Simulation summary

At the DFT-r2SCAN level, L10 PtZn (P4/mmm) shows an electrical resistivity at 300 K of 3.1 μΩ-cm.

According to DFT-PBEsol, BaYTe2 (R-3m) has an electrical resistivity at 300 K of 27.2 μΩ-cm.

At the DFT-PBEsol level, Mn3Al2Ge (Cmmm) shows an electrical resistivity at 300 K of 42.0 μΩ-cm.

According to DFT-PBEsol, Zr2SbS (R3m) has an electrical resistivity at 300 K of 30.2 μΩ-cm.

According to DFT-r2SCAN, YPdSn (P-62m) has an electrical resistivity at 300 K of 29.0 μΩ-cm.

At the DFT-r2SCAN level, Al5Ge (Cmmm) shows an electrical resistivity at 300 K of 5.9 μΩ-cm.

According to DFT-r2SCAN, Y2LiSi2 (P4/mbm) (in the unit cell of Y2IrSi2) has an electrical resistivity at 300 K of 31.2 μΩ-cm.

At the DFT-PBEsol level, Ti3ZnC (Pm-3m) shows an electrical resistivity at 300 K of 32.2 μΩ-cm.

According to DFT-r2SCAN, YPdAg4 (F-43m) (in the unit cell of CaPdAg4) has an electrical resistivity at 300 K of 37.6 μΩ-cm.

According to PBEsol with spin–orbit coupling, CaMg2Au4 (I4/mmm) has an electrical resistivity at 300 K of 12.0 μΩ-cm.

At the DFT-r2SCAN level, fluorite-type CoSi2 ((110) biaxial strain, ε = +2%) shows an electrical resistivity at 300 K of 10.3 μΩ-cm. Experimentally, unstrained CoSi2 (fluorite, Fm-3m) has a resistivity of 15 μΩ cm (298 K, approximate).

According to DFT-PBEsol, Ti4TaW3Al2 (P4mm) has an electrical resistivity at 300 K of 35.3 μΩ-cm.

At the DFT-PBEsol level, ScRuGa (Cmcm) (remark: doubtful) shows an electrical resistivity at 300 K of 58.9 μΩ-cm.

At the DFT-r2SCAN level, SrCaRh2Ge2 (P4mm) shows an electrical resistivity at 300 K of 43.7 μΩ-cm.

According to PBEsol with spin–orbit coupling, Y4Rh7Sn6 (Im-3m) has an electrical resistivity at 300 K of 40.0 μΩ-cm.

At the DFT-r2SCAN level, La5PtSe4 (I4/mmm) shows an electrical resistivity at 300 K of 66.0 μΩ-cm.

At the DFT-PBEsol level, PtZnAg2 (P-6m2) (in the unit cell of PtAuAg2) shows an electrical resistivity at 300 K of 6.5 μΩ-cm.

At the DFT-PBEsol level, CoCuAl2 (Cmme) (remark: doubtful) shows an electrical resistivity at 300 K of 17.3 μΩ-cm.

At the DFT-r2SCAN level, Zr3Cu4Si2 (P-62m) shows an electrical resistivity at 300 K of 76.0 μΩ-cm.

According to DFT-PBEsol, Ta4CN (P-3m1) has an electrical resistivity at 300 K of 16.5 μΩ-cm.